Simulation summary

1. YAlO3 [P21/m]: PET-OMAD-S (machine-learned potential) unit cell volume 132.9 Å³, number of formula units Z 2
2. V$_3$AlN$_2$ [P6$_3$/mmc, no. 194]: PBEsol unit cell volume (12 atoms) 125.7 Å³
3. SrSb$_2$Cr$_2$O$_8$ [R$\bar{3}$, no. 148]: PBE+U unit-cell volume (hexagonal axes, 39 atoms) 543.3 Å³
4. WCrN$_2$ [P3m1, no. 156]: PET-OMat-S (machine-learned potential) (remark: doubtful: it relaxed to a cell whose proportions differ from the given one's by over 8%) unit-cell volume 44.52 Å³, number of formula units Z 1, volume per atom 11.13 Å³
5. HfZr$_3$Se$_8$ [P$\bar{3}$m1, no. 164]: r2SCAN+rVV10 cell volume V 306.3 Å³, number of atoms in the cell 12, volume per atom 25.53 Å³
6. RbNaHg4 [P6/mmm]: r2SCAN+rVV10 cell volume V (6 atoms) 173.6 Å³, volume per atom 28.93 Å³
7. InAl$_2$P$_3$ [P3m1, no. 156]: PET-OMat-S (machine-learned potential) volume of the unit cell 135.6 Å³, number of formula units Z 1
8. Zn$_2$In$_2$S$_5$ [R3m, no. 160]: optB86b-vdW unit-cell volume (hexagonal axes, 27 atoms) 597.2 Å³
9. MgAt$_2$ [P4$_2$/nmc, no. 137]: rVV10 unit-cell volume (Z = 2) 259.6 Å³, volume per atom 43.27 Å³
10. SrLuAgTe$_3$ [Cmcm, no. 63]: r2SCAN+rVV10 volume of the unit cell 715.7 Å³, number of formula units Z 4
11. KNa2PS4 [I-42m]: PBE conventional cell volume 412.8 Å³, number of atoms in the cell 16
12. BiInRb$_2$I$_6$ [No. 148]: PET-MAD-S 1.6+D3(BJ) (machine-learned potential) volume of the conventional unit cell (hexagonal axes) 1386 Å³, number of formula units Z 3, volume per atom 46.21 Å³
13. Ge$_3$N$_2$O$_3$ [Cmc2$_1$, no. 36]: MACE-MPA-0 (machine-learned potential) conventional cell volume 361.5 Å³, number of atoms in the cell 32
14. TiCo$_3$ [I4/mmm, no. 139]: MEAM (force field) unit cell volume 92.84 Å³, number of atoms in the cell 8, volume per atom 11.61 Å³
15. Ge$_2$SSe [P4/mmm, no. 123]: SevenNet-l3i5 (machine-learned potential) volume of the unit cell 86.68 Å³, number of formula units Z 1, volume per atom 21.67 Å³
16. Sc$_2$CoAgAl$_4$ [Amm2, no. 38]: SevenNet-0 (machine-learned potential) cell volume (16 atoms) 274.3 Å³